Computed values

1. Ba2MgSbO6 [Fm-3m]: DFT (r2SCAN) DOS at the Fermi level 0.52 per eV per atom
2. Rh<sub>6</sub>B<sub>2</sub>P [C2/m, no. 12]: DFT (r2SCAN) DOS at the Fermi level 0.37 per eV per atom
3. Sr<sub>3</sub>Pd<sub>2</sub>Ag<sub>7</sub> [R-3m, no. 166]: DFT (r2SCAN) DOS at the Fermi level 0.44 per eV per atom
4. Sr<sub>2</sub>AgAu<sub>3</sub>Sb<sub>4</sub> [P-4m2, no. 115]: r²SCAN+rVV10 DOS at the Fermi level 0.29 per eV per atom
5. BaPdZn<sub>3</sub> [Pm-3m, no. 221]: DFT (r2SCAN) DOS at the Fermi level 0.37 per eV per atom
6. Mg<sub>2</sub>CuAu<sub>8</sub> [Immm, no. 71]: DFT (r2SCAN) DOS at the Fermi level 0.28 per eV per atom
7. Cm<sub>2</sub>AuP<sub>2</sub>O [C2/m, no. 12]: DFT (r2SCAN) DOS at the Fermi level 0.033 per eV per atom
8. SrCo<sub>4</sub>Al<sub>8</sub> [I4/mmm, no. 139]: DFT (r2SCAN) DOS at the Fermi level 0.43 per eV per atom
9. Sr<sub>5</sub>Sn<sub>2</sub>Bi<sub>6</sub> [Pbam, no. 55]: r²SCAN+rVV10 DOS at the Fermi level 0.037 per eV per atom
10. MgHf<sub>2</sub>Pd<sub>2</sub> [P4/mbm, no. 127]: DFT (r2SCAN) DOS at the Fermi level 0.60 per eV per atom
11. Ca<sub>2</sub>AgAu<sub>4</sub>Al<sub>3</sub> [P-4m2, no. 115]: DFT (r2SCAN) DOS at the Fermi level 0.41 per eV per atom
12. AgZn4Al2 [R-3m]: DFT (r2SCAN) DOS at the Fermi level 0.30 per eV per atom
13. Zr<sub>2</sub>AuZn<sub>2</sub> [P4/mbm, no. 127]: DFT (r2SCAN) DOS at the Fermi level 0.56 per eV per atom
14. ScCu<sub>9</sub>In<sub>2</sub> [R-3m, no. 166]: DFT (r2SCAN) DOS at the Fermi level 0.46 per eV per atom
15. CaIn15Sn4 [P4/mmm]: DFT (r2SCAN) DOS at the Fermi level 0.44 per eV per atom
16. Ba2Rh3IrSb4 [P-4m2]: DFT (r2SCAN) DOS at the Fermi level 0.50 per eV per atom
17. EuCu<sub>2</sub>Ge<sub>2</sub> [I4/mmm, no. 139]: DFT (r2SCAN) DOS at the Fermi level 0.50 per eV per atom
18. CaY<sub>2</sub>Zn<sub>6</sub> [P6/mmm, no. 191]: DFT (r2SCAN) DOS at the Fermi level 0.57 per eV per atom
19. Ti<sub>2</sub>S<sub>3</sub> [C2/c, no. 15]: DFT (r2SCAN) DOS at the Fermi level 0.56 per eV per atom
20. Ti2Fe3Al [P63/mmc]: DFT (r2SCAN) DOS at the Fermi level 0.44 per eV per atom
21. BaMg<sub>3</sub>Pt [Pm-3m, no. 221]: DFT (r2SCAN) DOS at the Fermi level 0.46 per eV per atom
22. Li<sub>6</sub>AuCd<sub>5</sub> [Immm, no. 71]: DFT (r2SCAN) DOS at the Fermi level 0.29 per eV per atom
23. Ti<sub>3</sub>MoMn [Cmcm, no. 63]: DFT (r2SCAN) DOS at the Fermi level 1.08 per eV per atom
24. Y<sub>2</sub>RhCu<sub>2</sub> [C2/m, no. 12]: DFT (r2SCAN) DOS at the Fermi level 0.50 per eV per atom